DFT results

Calculations on wittichenite BiCu$_3$S$_3$ with r2SCAN0 yield a volume of the conventional unit cell of 548.8 Å³, a number of atoms in the cell of 28 and a volume per atom of 19.60 Å³.

Calculations on cesium copper manganese iodide (Cs$_2$CuMnI$_6$) (space group No. 139) with r2SCAN+U+rVV10 yield a volume of the conventional unit cell of 753.8 Å³, a number of formula units Z of 2 and a volume per atom of 37.69 Å³.

With DFT-PBEsol, we obtain for the Ti-In-Tl-Sn compound Ti$_{12}$In$_2$TlSn (space group No. 187) a volume of the conventional unit cell (16 atoms) of 279.5 Å³.

With r2SCAN+D4, we obtain for samarium chromium oxide (SmCrO$_3$) (space group No. 62) a volume of the conventional unit cell of 224.0 Å³ and a number of formula units Z of 4.

With SOGGA, we obtain for barium magnesium oxide (Ba$_3$MgO$_4$) (space group No. 65) a volume of the conventional unit cell of 288.7 Å³ and a number of formula units Z of 2.

Calculations on the Au-Cu-In compound Au$_4$CuIn (space group No. 216) with MACE-MPA-0 (machine-learned potential) yield a volume of the conventional unit cell of 474.2 Å³ and a number of atoms in the cell of 24.

With BLYP+U, we obtain for lutetium ruthenium phosphide (LuRu$_2$P$_2$) (space group No. 139) a volume of the conventional unit cell of 162.4 Å³, a number of formula units Z of 2 and a volume per atom of 16.24 Å³.

Calculations on Ca$_4$Co$_3$NiO$_{24}$Si$_8$ (space group No. 1) with r2SCAN+U yield a volume of the conventional unit cell (Z = 1) of 443.2 Å³.

Calculations on AlGaSSe$_2$ (space group No. 8) with rVV10 yield a volume of the conventional unit cell of 228.1 Å³ and a number of atoms in the cell of 10.

With DFT-r2SCAN, we obtain for Mg5Y (space group P4/mmm) a volume of the conventional unit cell of 143.9 Å³, a number of formula units Z of 1 and a volume per atom of 23.99 Å³.

Calculations on O$_4$PPu (space group No. 14) with r2SCAN+U yield a volume of the conventional unit cell (Z = 4) of 296.6 Å³.

With r2SCAN+rVV10, we obtain for molybdenum nitride (Mo$_{13}$N$_{24}$) (space group No. 187) a volume of the conventional unit cell of 350.4 Å³ and a number of formula units Z of 1.

Calculations on fluorite-type H$_2$Sc (space group No. 225) with DFT-PBEsol yield a volume of the conventional unit cell (12 atoms) of 105.7 Å³ and a volume per atom of 8.806 Å³.

Calculations on the La-Pt compound La$_2$Pt (space group No. 62) with DFT-r2SCAN yield a volume of the conventional unit cell of 412.3 Å³, a number of atoms in the cell of 12 and a volume per atom of 34.36 Å³.

With r2SCAN+rVV10, we obtain for BBiHf$_3$O$_{16}$Si$_3$ (space group No. 115) a volume of the conventional unit cell of 253.0 Å³ and a number of atoms in the cell of 24.

Calculations on AlBNP (space group No. 25) with r2SCAN+D4 yield a volume of the conventional unit cell (4 atoms) of 44.17 Å³.

Calculations on zinc indium tin nitride (ZnIn$_2$SnN$_4$) (space group No. 82) with DFT-PBEsol yield a volume of the conventional unit cell of 230.6 Å³ and a number of formula units Z of 2.

With MACE-MPA-0 (machine-learned potential), we obtain for the Ir-Co compound IrCo$_3$ (space group No. 187) (remark: not the ground state) a volume of the conventional unit cell of 48.42 Å³ and a number of formula units Z of 1.

Calculations on sodium uranium titanium oxide (Na$_2$UTiO$_6$) (space group No. 14) with DFT-r2SCAN yield a volume of the conventional unit cell (20 atoms) of 244.0 Å³.

Calculations on BaCu$_2$F$_2$S$_2$Sr (space group No. 99) with DFT (LDA) yield a volume of the conventional unit cell of 133.3 Å³, a number of atoms in the cell of 8 and a volume per atom of 16.66 Å³.

With r2SCAN+rVV10, we obtain for C2H7CmO8S (space group P-1) a volume of the conventional unit cell (38 atoms) of 352.6 Å³.

With PBE+U, we obtain for sodium palladium nickel oxide (Na$_3$PdNiO$_4$) (space group No. 63) a volume of the conventional unit cell of 503.3 Å³, a number of formula units Z of 4 and a volume per atom of 13.98 Å³.

Calculations on potassium calcium phosphide (KCaP) (space group No. 129) with PET-MAD-S 1.6 (machine-learned potential) yield a volume of the conventional unit cell (6 atoms) of 187.0 Å³.

Calculations on iron cobalt palladium silicide (FeCoPd$_4$Si$_{10}$) (space group No. 12) with PET-OMat-S (machine-learned potential) yield a volume of the conventional unit cell (32 atoms) of 429.3 Å³ and a volume per atom of 13.42 Å³.